Sr2BiZnO5 [Cmc21] was studied in r²SCAN, where its magnitude of the Zn quadrupole coupling constant equals 26.5 MHz and its highest pure quadrupole resonance frequency of zinc equals 7.87 MHz.

GaNi4Ge3 [Im-3m, cubic] was studied in PBEsol+DMFT, where its highest long-lived on-site d-electron moment in the paramagnetic (PM) phase equals 0.036 Bohr magnetons, its instantaneous d-shell moment (maximum over sites) equals 0.957 Bohr magnetons and its ratio of the quasiparticle effective mass to the band mass equals 1.166.

MoTi2ZrN2 [P2/m, monoclinic] was studied in PBEsol, where its electronic DOS in a window of about ±0.4 eV centered on the Fermi energy equals 0.506 states/eV per atom.

Within r²SCAN, NiRb2IO6 [C2/m, monoclinic] is found to have a Rb 4p orbital occupancy per atom of 6.0, a VBM-referenced center of mass of the occupied Rb 4p partial DOS of -9.13 eV, a Ni 3d orbital occupancy per atom of 8.1, a VBM-referenced center of mass of the occupied Ni 3d partial DOS of -2.37 eV, an I 5p orbital occupancy per atom of 1.4 and a VBM-referenced center of mass of the occupied I 5p partial DOS of -6.36 eV.

Within r²SCAN, ErAsTe [Pnma, orthorhombic] is found to have a shortest As–As distance of 2.60 Å, a shortest Er–As distance of 2.97 Å and a shortest Er–Te distance of 3.09 Å.

A substitutional thulium impurity at the calcium site (Tm_Ca) in orthorhombic CaGeO3 perovskite (growth conditions most conducive to defect formation) was studied in r2SCAN with HSE06 band edges, where its formation energy in the +1 charge state with the Fermi level at the valence band maximum equals -2.65 eV and its formation energy in the 0 charge state with the Fermi level at the valence band maximum equals 1.21 eV.

Se vacancy in TeSe5 [C2] (site 4c at 0.11 0.61 0.34) was studied in DD-RSH-CAM, where its charge-state transition level (+2/+1) referenced to the VBM equals 0.28 eV, its charge-state transition level (+2/+1) under the CBM equals 1.07 eV, its charge-state transition level (-1/-2) referenced to the VBM equals 0.85 eV and its charge-state transition level (-1/-2) under the CBM equals 0.50 eV.

CsNa2F3 [Immm] was studied in r²SCAN, where its compression modulus equals 38 GPa.

Within r²SCAN, the (001) surface of La6Mg5Ga [Cmmm] (ending in half a plane of Mg over 3 La) is found to have a mean in-plane tensile surface stress of 0.9 N/m.

Al2CuS3I [Cm, monoclinic] (uniaxial [100] strain of +4.5%) was studied in HSE03, where its computed E_g^dir equals 2.554 eV.

Within LDA, SnGe2 [P6_222, hexagonal] is found to have an electronic DOS in a window of about ±0.2 eV centered on the Fermi energy of 0.456 states/eV per atom.

HgCuBaF6 [C2, monoclinic] was studied in HSE06, where its computed E_g (direct) equals 4.80 eV and its computed band gap with SOC equals 4.76 eV.

Mn3VNb2 [P4/mmm, tetragonal] was studied in PBEsol, where its average volume per atom equals 13.1 Å3/atom.

LaYV2O8 [I-4m2] was studied in r²SCAN, where its elastic stiffness C11 equals 220 GPa, its elastic stiffness C12 equals 42.2 GPa, its elastic stiffness C13 equals 81.7 GPa, its elastic stiffness C33 equals 303 GPa, its elastic stiffness C44 equals 41.9 GPa and its elastic stiffness C66 equals 10.6 GPa.

LaNI [C2/m] was studied in r2SCAN+rVV10, where its conduction-band effective mass equals 1.70 m0.

Ga4Pt5Ca2 [Fmmm, orthorhombic] was studied in r²SCAN, where its partial DOS of Ca 3d states at E_F per eV and Ca atom equals 0.21, its partial DOS of Pt 5d states at E_F per eV and Pt atom equals 0.17, its partial DOS of Ga 4s states at E_F per eV and Ga atom equals 0.055 and its partial DOS of Ga 4p states at E_F per eV and Ga atom equals 0.29.